When the (10-1) face of Cs<sub>2</sub>KRh(CN)<sub>6</sub> (P2<sub>1</sub>/c, #14) (terminated by N over CN and CN, from the bulk band edges) is calculated with r²SCAN, the E<sub>vac</sub> − E<sub>VBM</sub> is 7.97 eV.
We ran r²SCAN on Rb<sub>2</sub>Li<sub>2</sub>ThO<sub>4</sub> (C2/m, #12) (+2.25% biaxial strain in the (010) plane) and found that its static relative permittivity is 13.9.